Simulation summary

crystal; theory; result
Cu₂HgSiS₄(110) (Pmn2₁) on a ZnRh₂O₄(111) (Fd3̄m) substrate; r²SCAN+rVV10 with HSE06 band edges; "valence offset (film less substrate) 0.45 eV; conduction offset (film less substrate) -0.84 eV"
I-42d CuInS2(110) on I-42d CuGaSe2(110); r²SCAN+rVV10; valence offset (film less substrate) -0.17 eV
Si₃Ge(110) (P4̄m2) [diamond structure (100)] on a Cu₂ZnSnS₄(001) (I4̄) substrate, fit 3; r²SCAN+rVV10 with HSE06 band edges; "valence offset (film less substrate) 0.618 eV; conduction offset (film less substrate) 0.113 eV"
AgCu₂PS₄(010) (Pmn2₁) on a Mg₃Nb₆O₁₁(101̄0) (P3̄m1) substrate; r²SCAN+rVV10 with HSE06 band edges; "valence offset (film less substrate) -0.35 eV; conduction offset (film less substrate) 0.96 eV"